Calculated properties

| formula | space group | functional | result |
|---|---|---|---|
| cubic Ag1 Er1 Ni4 | F-43m, no. 216 | DFT-PBEsol | unit-cell volume (Z = 4) 321.9 Å³ |
| orthorhombic In4 N1 P3 | Amm2, no. 38 | GFN1-xTB (tight binding) | cell volume V (Z = 2) 389.6 Å³ |
| tetragonal Ca1 O6 Ru1 Sr2 | I4/m, no. 87 | DFT-r2SCAN | unit cell volume (Z = 2) 270.6 Å³ |
| orthorhombic B2 Cs1 Nb1 O6 | Pmn2_1, no. 31 | PBE+D3 | unit-cell volume 297.8 Å³; number of atoms in the cell 20; volume per atom 14.89 Å³ |
| tetragonal Cl4 Hg5 P2 | I-4, no. 82 | r2SCAN+rVV10 | cell volume 645.0 Å³; number of formula units Z 2 |
| orthorhombic Er1 Si1 | Cmcm, no. 63 | OFR2 | volume of the unit cell (8 atoms) 164.2 Å³ |
| CaIrO2S | P4/mmm | MACE-MPA-0 (machine-learned potential) | volume of the unit cell 76.28 Å³; number of formula units Z 1 |
| monoclinic Ca2 Cd1 O3 | C2/m, no. 12 | r2SCAN+rVV10 | cell volume V 319.9 Å³; number of atoms in the cell 24 |